DFT results

trigonal Ac₃PaP₂N₈ (P-3m1) | DFT-r2SCAN | energy separation between the two highest valence bands 0.00 eV
rhombohedral PtSeS (R-3m) | r²SCAN+rVV10 | energy separation between the two highest valence bands 0.18 eV
tetragonal Li₂ZrTiRh₂Sn₂ (P-4m2) | DFT-r2SCAN | energy separation between the two highest valence bands 0.03 eV
Tl2S5 (P212121) | r²SCAN+rVV10 | energy separation between the two highest valence bands 0.00 eV
orthorhombic Cd₃TeSe₂ (Fdd2) | r²SCAN+rVV10 | energy separation between the two highest valence bands 0.00 eV
triclinic C₁₁H₂₁O₂P (P-1) | r²SCAN+rVV10 | energy separation between the two highest valence bands 0.04 eV
monoclinic Zn(N₃)₂ (C2) | DFT-r2SCAN | energy separation between the two highest valence bands 0.17 eV
FrBaSbS4 (P21/m) | r²SCAN+rVV10 | energy separation between the two highest valence bands 0.09 eV
monoclinic SrIn₂TiF₈ (P2/m) | r²SCAN+U+rVV10 | energy separation between the two highest valence bands 1.28 eV
hexagonal Ce₂N₂Se (P6₃/mmc) | DFT-r2SCAN | energy separation between the two highest valence bands 0.00 eV
In2O3 (Pnma) | DFT-r2SCAN | energy separation between the two highest valence bands 0.00 eV
trigonal RhTeBr (P3m1) | r²SCAN+rVV10 | energy separation between the two highest valence bands 0.55 eV
monoclinic AgTiO(PO₄) (C2/c) | DFT-r2SCAN | energy separation between the two highest valence bands 0.09 eV
rhombohedral RbLaS₂ (R-3m) | r²SCAN+rVV10 | energy separation between the two highest valence bands 0.00 eV
rhombohedral Tl₄Sm₃DyS₈ (R-3m) | r²SCAN+rVV10 | energy separation between the two highest valence bands 0.68 eV
monoclinic Tl₂HoYSe₄ (P2/m) | r²SCAN+rVV10 | energy separation between the two highest valence bands 1.00 eV